Compound  Symmetry  Theory  Remark  Result
KFeTe$_{2}$  C2/c  PET-OMat-S (machine-learned potential)  -  unit cell volume (16 atoms) 530.2 Å³; volume per atom 33.14 Å³
Ba$_{3}$RuO$_{5}$  C2/m  r²SCAN  -  unit cell volume (Z = 8) 1200 Å³
SnTiTe$_{4}$  P-3m1  rev-vdW-DF2  -  unit cell volume (Z = 1) 176.9 Å³; volume per atom 29.48 Å³
CoIr$_{2}$Si$_{6}$  I4/mmm  GGA-PBEsol  -  unit cell volume 257.7 Å³; number of formula units Z 2
NiRh$_{3}$Ga  Cmcm  r²SCAN  -  cell volume 262.6 Å³; number of atoms in the cell 20
pyrargyrite Ag3SbS3  R3c  DFT-LDA  -  volume of the unit cell (hexagonal axes) 858.2 Å³; number of atoms in the cell 42
Ga$_{4}$AlIn$_{5}$P$_{4}$Sb$_{6}$  Cm  PET-OMat-S (machine-learned potential)  -  volume of the unit cell 1166 Å³; number of formula units Z 2
NaCa$_{2}$AuO$_{4}$  P4/m  r²SCAN  -  unit cell volume (8 atoms) 108.2 Å³; volume per atom 13.53 Å³
Ti3Ir  Fm-3m  LAK  doubtful: the cells may be in different spin or electronic states, so their differences needn't come from the stated change  volume of the conventional unit cell 254.8 Å³; number of atoms in the cell 16
SrPb2F6  Immm  AM05  -  unit cell volume 300.3 Å³; number of atoms in the cell 18
GaAl$_{2}$B$_{5}$N$_{8}$  P3m1  vdW-DF2  -  conventional cell volume (Z = 1) 195.0 Å³; volume per atom 12.19 Å³
La$_{2}$AsBi  R-3m  GGA-PBEsol  -  unit-cell volume (hexagonal axes) 379.9 Å³; number of formula units Z 3; volume per atom 31.66 Å³